We ran r2SCAN+rVV10 with HSE06 band edges on Nb2O5 (100) [C2/c] contacted by PtGe (011) [Pnma] (remark: this method failed a lab check: a barrier's change between two metals on one substrate) and found that its electron Schottky barrier is 0.26 eV and its hole Schottky barrier is 3.85 eV.
When hole transport in BaIn2Te4 in Cccm, orthorhombic is calculated with r2SCAN+SOC (remark: The undoped crystal's own electrons and holes change the coefficient by 10 μV/K or more up to 10¹⁸ per cm³ at 900 K, and the second set's often at heavier doping and lower temperature too. Those values hang on the gap, and on giving electrons and holes the same relaxation time. r2SCAN usually makes a gap too narrow. HSE06 gives these bands a gap of 1.40 eV), the Seebeck coefficient S at T = 900 K and doping concentration 1e+18 cm⁻³ is 648 μV/K, the Seebeck coefficient S at T = 900 K and doping concentration 1e+19 cm⁻³ is 487 μV/K, the Seebeck coefficient S at T = 900 K and doping concentration 1e+20 cm⁻³ is 291 μV/K and the Seebeck coefficient S at T = 900 K and doping concentration 1e+21 cm⁻³ is 109 μV/K.
We ran r2SCAN meta-GGA on SnNbO4 in Cm and found that its C11 is 245 GPa, its C12 is 146 GPa, its C13 is 81.8 GPa, its C22 is 278 GPa, its C23 is 82.9 GPa and its C33 is 284 GPa.
When RhNiIn2 in Fm-3m, cubic is calculated with PET-OMat-S (machine-learned potential), the enthalpy of formation is -0.21 eV per atom.
When C12H10BiCl3N2 in P-1, triclinic is calculated with r2SCAN+rVV10, the C45 is -1.2 GPa, the C46 is 1.9 GPa and the C56 is -0.5 GPa.
When La3Pd12Sn in P4/mmm, tetragonal is calculated with r2SCAN meta-GGA, the unscreened plasma frequency is 3.25 eV, the Fermi velocity vF (rms) is 5.61 ×10⁵ m/s, the ρ0λ product is 27.7 ×10⁻¹⁶ Ω m², the lowest Drude plasma frequency is 2.73 eV, the Drude plasma energy (maximum over directions) is 3.48 eV and the resistivity–mean free path product along the best axis is 24.1 ×10⁻¹⁶ Ω m².
We ran r2SCAN+rVV10 on the (210) surface of NbFe2 in Fd-3m and found that its specific surface energy is 3.10 J m⁻².
When Ag6TiF12 in R-3, rhombohedral is calculated with r2SCAN meta-GGA, the shortest Ti–F bond length is 1.88 Å and the shortest Ag–F bond length is 2.18 Å.
We ran r2SCAN meta-GGA on IrPTe in P2_1/c, monoclinic and found that its average electron effective mass is 0.70 m₀.
We ran r2SCAN+rVV10 on C15H17NO4 in P-1, triclinic and found that its number of electrons in occupied 2p states per C atom is 2.8, its occupied C 2p band centre relative to the VBM is -5.12 eV, its number of electrons in occupied 1s states per H atom is 0.6, its occupied H 1s band centre relative to the VBM is -6.42 eV, its number of electrons in occupied 2p states per O atom is 4.7 and its occupied O 2p band centre relative to the VBM is -4.30 eV.
When rhombohedral BiFeO3 is calculated with PBE+U (remark: in its own antiferromagnetic order), the total magnetic moment per atom is 0.00 Bohr magnetons per atom. As measured, BiFeO3 (perovskite) has a saturation moment per atom of 0.01 μB (in a saturating field, 5 K, weak ferromagnetism of canted antiferromagnet, epitaxial film, SQUID magnetometry).
We ran a model fitted to full electron-phonon transport (PBEsol, on bands fitted to HSE06's) on CsRb2BP2 in C2/c, monoclinic and found that its peak directionally averaged thermoelectric power factor for electrons, predicted by a model fit to full matrix elements is 2.6 μW/(cm K²).
When MnFeCo2Ga4 in C2/m, monoclinic is calculated with r2SCAN meta-GGA, the Mn-site Vzz is 4.59 ×10²¹ V/m², the asymmetry parameter η of the Mn EFG tensor is 0.07, the Mn quadrupolar coupling constant CQ (absolute value) is 36.6 MHz, the position of the highest-frequency peak in the manganese NQR spectrum is 11.0 MHz, the Fe-site Vzz is -0.38 ×10²¹ V/m² and the asymmetry parameter η of the Fe EFG tensor is 0.29.
We ran r2SCAN meta-GGA on Sc3CoGa3Si2 in P-62m, hexagonal and found that its shortest Co–Ga bond length is 2.51 Å, its shortest Ga–Si bond length is 2.54 Å and its shortest Sc–Co bond length is 2.64 Å.
When CaMg3Al8 in P3m1, trigonal is calculated with r2SCAN meta-GGA, the mean Bader charge on calcium atoms is 1.24 e, the mean Bader charge on magnesium atoms is 1.51 e and the mean Bader charge on aluminum atoms is -0.72 e.
We ran r2SCAN meta-GGA on Sc2TiO5 in Pnma, orthorhombic and found that its enthalpy of formation is -3.63 eV per atom.
When TiRu2Ge in Fm-3m is calculated with r2SCAN meta-GGA, the enthalpy of formation is -0.77 eV per atom.
When ScSe in P6_3/mmc, hexagonal (at the lattice parameters of ScTe) is calculated with PET-OMat-S (machine-learned potential), the Hill shear modulus is 23.73 GPa, the Hill-averaged Young's modulus is 56.23 GPa, the single-crystal elastic constant C11 is 54.37 GPa, the single-crystal elastic constant C12 is 6.59 GPa, the single-crystal elastic constant C13 is 20.59 GPa and the single-crystal elastic constant C33 is 71.06 GPa.
When NaNpTiO5 in C2/c, monoclinic is calculated with r2SCAN meta-GGA, the E above hull is 79 meV atom⁻¹, the atomization energy per atom is 6.08 eV per atom, the density ρ is 5.07 g/cm³ and the spin-orbit-corrected formation energy per atom is -3.058 eV per atom.
We ran r2SCAN meta-GGA on TaMnSi in Pnma, orthorhombic and found that its Mn quadrupolar coupling constant CQ (absolute value) is 11.6 MHz, its position of the highest-frequency peak in the manganese NQR spectrum is 3.30 MHz, its Si-site Vzz is 0.60 ×10²¹ V/m² and its asymmetry parameter η of the Si EFG tensor is 0.41.
We ran r2SCAN meta-GGA on V3CoNi4 in I4/mmm, tetragonal and found that its average spin moment per Co atom including induced moments is 2.1 μB.
When Sc4NiPd2Ag in R-3m, rhombohedral is calculated with r2SCAN meta-GGA, the ε2^inter(3 eV) is 6.8 and the ε2^inter(5 eV) is 8.6.
We ran r2SCAN meta-GGA on Nb12PtSn3 in Pmmm and found that its C44 is 52.4 GPa, its C55 is 63.0 GPa and its C66 is 45.6 GPa.
We ran HSE06 hybrid DFT on EuLiSF in P4/nmm, tetragonal and found that its lowest ω_opt(Γ) (< 0 if imaginary) is 79.90 cm-1.
When Ba2Ni2Pt in P-3m1, trigonal is calculated with DFT (PBEsol), the bulk modulus B0 is 34 GPa.
We ran r2SCAN+SOC on Ag2Sc2TiS6 in P-31m, trigonal (remark: The undoped crystal's own electrons and holes change the coefficient by 10 μV/K or more up to 10¹⁸ per cm³ at 600 K and up to 10¹⁹ at 900 K, and the second set's often at heavier doping and lower temperature too. Those values hang on the gap, and on giving electrons and holes the same relaxation time. r2SCAN usually makes a gap too narrow. HSE06 gives these bands a gap of 1.23 eV) and found that its S_undoped(600 K) with DOS scattering is 402 μV/K and its S_undoped(900 K) with DOS scattering is 289 μV/K.
We ran r2SCAN with HSE06 band edges on Sc on V's site in scheelite-type ScVO4 in I41/a (in the growth that favours it most) (remark: further charges may be stable) and found that its formation energy at the VBM for charge state 0 is 3.59 eV and its formation energy at the VBM for charge state -2 is 6.20 eV.
When YAg2ScS4 in P2/m, monoclinic is calculated with HSE06 hybrid DFT, the calculated minimum vertical gap between the valence and conduction bands is 2.58 eV and the bandgap calculated with spin–orbit coupling (SOC) is 2.50 eV.
When Cd2Al in Cmmm, orthorhombic (at the lattice parameters of Zn2Al) is calculated with PET-OMAD-S (machine-learned potential), the lowest ω_opt(Γ) (< 0 if imaginary) is 114.5 cm-1.
We ran r2SCAN meta-GGA on Ti4Co5Cu in P4/mmm, tetragonal and found that its bulk modulus B0 is 164 GPa.
We ran r2SCAN meta-GGA on Ca6SeS5 in C2/m, monoclinic (T = 300 K) and found that its 50% thermal conductivity accumulation frequency at 100 nm grain size is 107 cm-1 and its 90% thermal conductivity accumulation frequency at 100 nm grain size is 212 cm-1.
We ran r2SCAN meta-GGA on Zr6ZnTe2 in P-62m, hexagonal and found that its Zn-site Vzz is -5.25 ×10²¹ V/m², its asymmetry parameter η of the Zn EFG tensor is 0.00, its Zn quadrupolar coupling constant CQ (absolute value) is 15.5 MHz, its position of the highest-frequency peak in the zinc NQR spectrum is 4.65 MHz, its Te-site Vzz is -1.27 ×10²¹ V/m² and its asymmetry parameter η of the Te EFG tensor is 0.00.